With DFT (PBEsol), we obtain for GaZnMn2 (space group P4/mmm) (remark: other calculations of this phase find no net moment) a magnetic moment of 5.21 μB per formula unit.
Calculations on FeTa2S6 (space group P-31m) with r2SCAN+U yield a magnetic moment of 0.00 μB per formula unit.
Calculations on AgPdPt2O6 (space group Cmmm) with DFT (r2SCAN) yield a magnetic moment of 0.77 μB per formula unit.
Calculations on In2Li3 (space group R-3m) with DFT (r2SCAN) yield a magnetic moment of 0.00 μB per formula unit.
With PBE+U, we obtain for MnRbCsF4 (space group Pna2_1) a magnetic moment of 0.00 μB per formula unit.
With DFT (r2SCAN), we obtain for Be2TiHfSi2 (space group P-3m1) a magnetic moment of 0.00 μB per formula unit.
Calculations on AlPb2Mn5 (space group I4/mmm) with HSE03 (remark: doubtful: it relaxed to a cell whose proportions differ from the given one's by over 8%; another spin order may be lower) yield a magnetic moment of 21.34 μB per formula unit.
With r2SCAN+rVV10, we obtain for SnSiF6 (space group R-3m) a magnetic moment of 0.00 μB per formula unit.
Calculations on Re2NiSr4O12 (space group R-3m) with r2SCAN+U yield a magnetic moment of 2.00 μB per formula unit.
Calculations on Ni2PtMnN (space group P4/mmm) with DFT (PBEsol) yield a magnetic moment of 0.00 μB per formula unit.
Calculations on hexagonal CoMnGe (space group P6_3/mmc) with hybrid DFT (HSE06) yield a magnetic moment of 4.78 μB per formula unit.
With DFT (r2SCAN), we obtain for antiperovskite BiCa3N a magnetic moment of 0.00 μB per formula unit.
Calculations on La3O2S2 (space group R-3m) with DFT (PBE) yield a magnetic moment of 0.00 μB per formula unit.
Calculations on BiFeCu (space group P4/nmm) with DFT-LDA (remark: another spin order may be lower) yield a magnetic moment of 2.27 μB per formula unit.
With DFT (r2SCAN), we obtain for GeSi2N4 (space group R-3m) a magnetic moment of 0.00 μB per formula unit.
With PBE+U, we obtain for Mn2As3O10 (space group P2_1/m) (remark: another spin order may be lower) a magnetic moment of 9.0 μB per formula unit.
With DFT (r2SCAN), we obtain for Ru3Sr2O8 (space group C2/m) a magnetic moment of 0.00 μB per formula unit.
Calculations on PdAs4 (space group P2_1/c) with DFT (r2SCAN) yield a magnetic moment of 0.00 μB per formula unit.
With DFT (r2SCAN), we obtain for AmBi2O4Br (space group P4/mmm) a magnetic moment of 0.00 μB per formula unit.
With r2SCAN+rVV10, we obtain for Zn2Ba3Sb4 (space group C2/m) a magnetic moment of 0.00 μB per formula unit.
Calculations on NbV3O8 (space group Cmmm) with DFT (PBEsol) yield a magnetic moment of 3.99 μB per formula unit.
Calculations on TiCrCo2 (space group P4/mmm) with DFT (r2SCAN) yield a magnetic moment of 4.07 μB per formula unit.
With DFT (r2SCAN), we obtain for MnNbGe (space group P-62m) a magnetic moment of 0.00 μB per formula unit.
With DFT (r2SCAN), we obtain for ScZnCuTl2Se4 (space group R3m) a magnetic moment of 0.00 μB per formula unit.
With DFT (r2SCAN), we obtain for La6FeGe2 (space group P-62m) a magnetic moment of 0.00 μB per formula unit.
Calculations on Hg3BO7P (space group Pna2_1) with DFT (r2SCAN) yield a magnetic moment of 0.00 μB per formula unit.
With r2SCAN+rVV10, we obtain for Ti3S4F (space group P1) a magnetic moment of 0.13 μB per formula unit.
Calculations on NiAs-type IrSb with DFT (PBEsol) yield a magnetic moment of 0.00 μB per formula unit.
Calculations on Fe9Al3S16 (space group P-4m2) with DFT (r2SCAN) yield a magnetic moment of 0.00 μB per formula unit.
With DFT (r2SCAN), we obtain for Be2Ir (space group Cmcm) a magnetic moment of 0.00 μB per formula unit.
Calculations on BaLaCuTe3 (space group Pnma) with r2SCAN+rVV10 yield a magnetic moment of 0.00 μB per formula unit.
Calculations on AmYO4 (space group R-3m) with DFT (r2SCAN) yield a magnetic moment of 4.00 μB per formula unit.